Calculated properties

HfRh₂Cu intermetallic [P4/mmm, #123] by LDA -> min. optical phonon freq. at Γ (imag. as negative) 129.3 1/cm